Compound, Functional, Remark, Electronic dielectric constant ε_el, Static relative permittivity
amorphous In2O3-Ga2O3-ZnO (molar ratio 46.7:20:33.3), r2SCAN+rVV10, a learned potential made the glass, 4.22, 16.9
"amorphous In2O3–SiO2 (53.8 mol% In2O3, 46.2 mol% SiO2)", r2SCAN+rVV10, a learned potential made the glass, 3.63, 12.5
amorphous Al64P25B11 oxide, r2SCAN+rVV10, a learned potential made the glass, 2.51, 6.20
"amorphous La2O3–TiO2 (46 mol% La2O3, 54 mol% TiO2)", r2SCAN+rVV10, a learned potential made the glass, 4.40, 23.3
amorphous Se62Si38, r2SCAN+rVV10, a learned potential made the glass, 4.86, 6.33
"amorphous SiO2–Al2O3–MgO–SrO (62 mol% SiO2, 8.7 mol% Al2O3, 17.4 mol% MgO, 12 mol% SrO)", r2SCAN+rVV10, a learned potential made the glass, 2.45, 6.44
amorphous Hf46Al26La15Zr13 oxide, r2SCAN+rVV10, a learned potential made the glass, 4.02, 18.1
amorphous Ta36Al35Hf29 oxide, r2SCAN+rVV10, a learned potential made the glass, 3.80, 15.1